1. K2Se3 in Cmc2_1: HSE06 + SOC undoped electrical conductivity over relaxation time along the a axis at 900 K 0.0030 ×10¹⁸ per Ω m s, b-axis electrical conductivity per relaxation time σ/τ of the undoped material at 900 K 0.00012 ×10¹⁸ per Ω m s, σcc/τ at zero doping and T = 900 K 0.0016 ×10¹⁸ per Ω m s
2. Cu2HgGeSeS3 in Cm: r2SCAN + SOC (remark: The undoped crystal's own electrons and holes change the coefficient by 10 μV/K or more up to 10¹⁸ per cm³ at 300 K, up to 10¹⁹ at 600 K and up to 10²⁰ at 900 K, and the second set's often at heavier doping and lower temperature too. Those values, of which some even have their sign reversed, hang on the gap, and on giving electrons and holes the same relaxation time. r2SCAN usually makes a gap too narrow. HSE06 gives these bands a gap of 0.95 eV) undoped σ/τ along the least conducting axis at room temperature 0.020 ×10¹⁸ per Ω m s, undoped σ/τ along the least conducting axis at 600 K 0.45 ×10¹⁸ per Ω m s, undoped σ/τ along the least conducting axis at 900 K 1.6 ×10¹⁸ per Ω m s
3. Ag2HgSnTe3S in Cm: HSE06 + SOC undoped electrical conductivity over relaxation time along the best-conducting direction at room temperature 0.00019 ×10¹⁸ per Ω m s, undoped electrical conductivity over relaxation time along the best-conducting direction at 600 K 0.037 ×10¹⁸ per Ω m s, undoped electrical conductivity over relaxation time along the best-conducting direction at 900 K 0.30 ×10¹⁸ per Ω m s, undoped σ/τ along the second-best conducting axis at room temperature 0.00016 ×10¹⁸ per Ω m s, undoped σ/τ along the second-best conducting axis at 600 K 0.034 ×10¹⁸ per Ω m s, undoped σ/τ along the second-best conducting axis at 900 K 0.28 ×10¹⁸ per Ω m s
4. NbO2 in P2_1/c: r2SCAN + SOC (remark: The undoped crystal's own electrons and holes change the coefficient by 10 μV/K or more up to 10¹⁸ per cm³ at 300 K, up to 10²⁰ at 600 K and up to 10²¹ at 900 K, and the second set's often at heavier doping and lower temperature too. Those values, of which some even have their sign reversed, hang on the gap, and on giving electrons and holes the same relaxation time. r2SCAN usually makes a gap too narrow. HSE06 gives these bands a gap of 0.99 eV) intrinsic conductivity normalised by the relaxation time τ at room temperature 0.0070 ×10¹⁸ per Ω m s, intrinsic conductivity normalised by the relaxation time τ at 600 K 0.56 ×10¹⁸ per Ω m s, intrinsic conductivity normalised by the relaxation time τ at 900 K 2.5 ×10¹⁸ per Ω m s
5. SnSiSe4 in P-42c: HSE06 + SOC intrinsic conductivity normalised by the relaxation time τ at 900 K 0.0064 ×10¹⁸ per Ω m s
6. MgGa2SiAs4 in I-42m: HSE06 + SOC undoped electrical conductivity over relaxation time along the a axis at 900 K 0.00048 ×10¹⁸ per Ω m s, σcc/τ at zero doping and T = 900 K 0.00040 ×10¹⁸ per Ω m s
7. Pb3SnTe4 in P4/mmm: HSE06 + SOC intrinsic conductivity normalised by the relaxation time τ at room temperature 0.63 ×10¹⁸ per Ω m s, intrinsic conductivity normalised by the relaxation time τ at 600 K 2.3 ×10¹⁸ per Ω m s, intrinsic conductivity normalised by the relaxation time τ at 900 K 5.1 ×10¹⁸ per Ω m s
8. SrGeSe2 in Pmc2_1: r2SCAN + SOC (remark: The undoped crystal's own electrons and holes change the coefficient by 10 μV/K or more up to 10¹⁸ per cm³ at 900 K, and the second set's often at heavier doping and lower temperature too. Those values hang on the gap, and on giving electrons and holes the same relaxation time. r2SCAN usually makes a gap too narrow. HSE06 gives these bands a gap of 1.07 eV) undoped electrical conductivity over relaxation time along the a axis at 600 K 0.0012 ×10¹⁸ per Ω m s, undoped electrical conductivity over relaxation time along the a axis at 900 K 0.044 ×10¹⁸ per Ω m s, b-axis electrical conductivity per relaxation time σ/τ of the undoped material at 600 K 0.00092 ×10¹⁸ per Ω m s, b-axis electrical conductivity per relaxation time σ/τ of the undoped material at 900 K 0.032 ×10¹⁸ per Ω m s, σcc/τ at zero doping and T = 600 K 0.00060 ×10¹⁸ per Ω m s, σcc/τ at zero doping and T = 900 K 0.019 ×10¹⁸ per Ω m s
9. Hg2ZnS3 in P3m1: HSE06 + SOC undoped electrical conductivity over relaxation time along the a axis at 600 K 0.00049 ×10¹⁸ per Ω m s, undoped electrical conductivity over relaxation time along the a axis at 900 K 0.019 ×10¹⁸ per Ω m s, σcc/τ at zero doping and T = 600 K 0.00043 ×10¹⁸ per Ω m s, σcc/τ at zero doping and T = 900 K 0.017 ×10¹⁸ per Ω m s
10. BaTaO2N in P4/mmm: HSE06 + SOC intrinsic conductivity normalised by the relaxation time τ at 900 K 0.0013 ×10¹⁸ per Ω m s
11. Ba2SrBN3 in P4/mmm: r2SCAN + SOC (remark: The undoped crystal's own electrons and holes change the coefficient by 10 μV/K or more up to 10¹⁸ per cm³ at 900 K, and the second set's often at heavier doping and lower temperature too. Those values hang on the gap, and on giving electrons and holes the same relaxation time. r2SCAN usually makes a gap too narrow) intrinsic conductivity normalised by the relaxation time τ at 600 K 0.00014 ×10¹⁸ per Ω m s, intrinsic conductivity normalised by the relaxation time τ at 900 K 0.011 ×10¹⁸ per Ω m s
12. marcasite-type RuSb2 in Pnnm: HSE06 + SOC undoped electrical conductivity over relaxation time along the a axis at room temperature 0.00011 ×10¹⁸ per Ω m s, undoped electrical conductivity over relaxation time along the a axis at 600 K 0.050 ×10¹⁸ per Ω m s, undoped electrical conductivity over relaxation time along the a axis at 900 K 0.54 ×10¹⁸ per Ω m s, b-axis electrical conductivity per relaxation time σ/τ of the undoped material at room temperature 0.00011 ×10¹⁸ per Ω m s, b-axis electrical conductivity per relaxation time σ/τ of the undoped material at 600 K 0.053 ×10¹⁸ per Ω m s, b-axis electrical conductivity per relaxation time σ/τ of the undoped material at 900 K 0.57 ×10¹⁸ per Ω m s
13. ZrSe3 in P2_1/m: HSE06 + SOC intrinsic conductivity normalised by the relaxation time τ at 600 K 0.0013 ×10¹⁸ per Ω m s, intrinsic conductivity normalised by the relaxation time τ at 900 K 0.049 ×10¹⁸ per Ω m s
14. ThCr2B6 in Immm: r2SCAN + SOC (remark: The undoped crystal's own electrons and holes change the coefficient by 10 μV/K or more up to 10²¹ per cm³ at 300 K, up to 10²¹ at 600 K and up to 10²¹ at 900 K, and the second set's often at heavier doping and lower temperature too. Those values hang on the overlap, and on giving electrons and holes the same relaxation time. r2SCAN can close a real gap) σcc/τ at zero doping and T = 300 K 170 ×10¹⁸ per Ω m s, σcc/τ at zero doping and T = 600 K 180 ×10¹⁸ per Ω m s, σcc/τ at zero doping and T = 900 K 190 ×10¹⁸ per Ω m s
15. ZnInGaTe4 in I-4: HSE06 + SOC undoped electrical conductivity over relaxation time along the a axis at 900 K 0.00038 ×10¹⁸ per Ω m s, σcc/τ at zero doping and T = 900 K 0.00028 ×10¹⁸ per Ω m s
16. Zn2SnSiAs4 in I-42m: r2SCAN + SOC (remark: The undoped crystal's own electrons and holes change the coefficient by 10 μV/K or more up to 10¹⁹ per cm³ at 600 K and up to 10¹⁹ at 900 K, and the second set's often at heavier doping and lower temperature too. Those values, of which some even have their sign reversed, hang on the gap, and on giving electrons and holes the same relaxation time. r2SCAN usually makes a gap too narrow. HSE06 gives these bands a gap of 0.69 eV) intrinsic conductivity normalised by the relaxation time τ at room temperature 0.0033 ×10¹⁸ per Ω m s, intrinsic conductivity normalised by the relaxation time τ at 600 K 0.21 ×10¹⁸ per Ω m s, intrinsic conductivity normalised by the relaxation time τ at 900 K 1.1 ×10¹⁸ per Ω m s
17. inverse spinel Zn2SnO4 in Imma: r2SCAN + SOC intrinsic conductivity normalised by the relaxation time τ at 900 K 0.00070 ×10¹⁸ per Ω m s
18. CuGaS2 in Pmn2_1: HSE06 + SOC undoped electrical conductivity over relaxation time along the a axis at 600 K 0.0050 ×10¹⁸ per Ω m s, undoped electrical conductivity over relaxation time along the a axis at 900 K 0.092 ×10¹⁸ per Ω m s, b-axis electrical conductivity per relaxation time σ/τ of the undoped material at 600 K 0.0022 ×10¹⁸ per Ω m s, b-axis electrical conductivity per relaxation time σ/τ of the undoped material at 900 K 0.038 ×10¹⁸ per Ω m s, σcc/τ at zero doping and T = 600 K 0.0033 ×10¹⁸ per Ω m s, σcc/τ at zero doping and T = 900 K 0.057 ×10¹⁸ per Ω m s
19. CaSn2O3 in Pnma: r2SCAN + SOC intrinsic conductivity normalised by the relaxation time τ at 900 K 0.00022 ×10¹⁸ per Ω m s
20. TaO2 in Pbca: r2SCAN + SOC (remark: The undoped crystal's own electrons and holes change the coefficient by 10 μV/K or more up to 10²¹ per cm³ at 300 K, up to 10²¹ at 600 K and up to 10²¹ at 900 K, and the second set's often at heavier doping and lower temperature too. Those values, of which some even have their sign reversed, hang on the overlap, and on giving electrons and holes the same relaxation time. r2SCAN can close a real gap) undoped electrical conductivity over relaxation time along the a axis at room temperature 2.3 ×10¹⁸ per Ω m s, undoped electrical conductivity over relaxation time along the a axis at 600 K 4.7 ×10¹⁸ per Ω m s, undoped electrical conductivity over relaxation time along the a axis at 900 K 7.7 ×10¹⁸ per Ω m s, b-axis electrical conductivity per relaxation time σ/τ of the undoped material at room temperature 5.4 ×10¹⁸ per Ω m s, b-axis electrical conductivity per relaxation time σ/τ of the undoped material at 600 K 11 ×10¹⁸ per Ω m s, b-axis electrical conductivity per relaxation time σ/τ of the undoped material at 900 K 17 ×10¹⁸ per Ω m s
21. La4N2Te2Se in C2/m: r2SCAN + SOC (remark: The undoped crystal's own electrons and holes change the coefficient by 10 μV/K or more up to 10¹⁸ per cm³ at 900 K, and the second set's often at heavier doping and lower temperature too. Those values hang on the gap, and on giving electrons and holes the same relaxation time. r2SCAN usually makes a gap too narrow. HSE06 gives these bands a gap of 1.21 eV) intrinsic conductivity normalised by the relaxation time τ at 600 K 0.0012 ×10¹⁸ per Ω m s, intrinsic conductivity normalised by the relaxation time τ at 900 K 0.037 ×10¹⁸ per Ω m s
22. CdSnSbP in I2_12_12_1: HSE06 + SOC σcc/τ at zero doping and T = 300 K 0.0023 ×10¹⁸ per Ω m s, σcc/τ at zero doping and T = 600 K 0.11 ×10¹⁸ per Ω m s, σcc/τ at zero doping and T = 900 K 0.50 ×10¹⁸ per Ω m s
23. Ir6Sn5B2 in P-62m: r2SCAN + SOC (remark: The undoped crystal's own electrons and holes change the coefficient by 10 μV/K or more up to 10²¹ per cm³ at 300 K, up to 10²¹ at 600 K and up to 10²¹ at 900 K, and the second set's often at heavier doping and lower temperature too. Those values, of which some even have their sign reversed, hang on the overlap, and on giving electrons and holes the same relaxation time. r2SCAN can close a real gap. HSE06 gives these bands no gap) undoped electrical conductivity over relaxation time along the a axis at room temperature 140 ×10¹⁸ per Ω m s, undoped electrical conductivity over relaxation time along the a axis at 600 K 140 ×10¹⁸ per Ω m s, undoped electrical conductivity over relaxation time along the a axis at 900 K 140 ×10¹⁸ per Ω m s, σcc/τ at zero doping and T = 300 K 240 ×10¹⁸ per Ω m s, σcc/τ at zero doping and T = 600 K 240 ×10¹⁸ per Ω m s, σcc/τ at zero doping and T = 900 K 250 ×10¹⁸ per Ω m s
24. Lu3BC3 in Cmcm: r2SCAN + SOC (remark: The undoped crystal's own electrons and holes change the coefficient by 10 μV/K or more up to 10²¹ per cm³ at 300 K, up to 10²¹ at 600 K and up to 10²¹ at 900 K, and the second set's often at heavier doping and lower temperature too. Those values, of which some even have their sign reversed, hang on the overlap, and on giving electrons and holes the same relaxation time. r2SCAN can close a real gap) undoped electrical conductivity over relaxation time along the a axis at room temperature 87 ×10¹⁸ per Ω m s, undoped electrical conductivity over relaxation time along the a axis at 600 K 88 ×10¹⁸ per Ω m s, undoped electrical conductivity over relaxation time along the a axis at 900 K 90 ×10¹⁸ per Ω m s, b-axis electrical conductivity per relaxation time σ/τ of the undoped material at room temperature 84 ×10¹⁸ per Ω m s, b-axis electrical conductivity per relaxation time σ/τ of the undoped material at 600 K 86 ×10¹⁸ per Ω m s, b-axis electrical conductivity per relaxation time σ/τ of the undoped material at 900 K 89 ×10¹⁸ per Ω m s
25. HgCdS2 in P-4m2: HSE06 + SOC undoped electrical conductivity over relaxation time along the a axis at 900 K 0.0039 ×10¹⁸ per Ω m s, σcc/τ at zero doping and T = 900 K 0.0038 ×10¹⁸ per Ω m s